DFT results

Formula, Functional, "Proportion of the positive part of the thermal expansion coefficient α at 300 K cancelled by phonons with Grüneisen parameter γ < 0, from the r2SCAN functional [%]", Lowest axial thermal expansion coefficient α_min at 300 K from r²SCAN [×10⁻⁶ K⁻¹]
gamma-Ag10Te4Br3, r²SCAN, 0.0, -2.1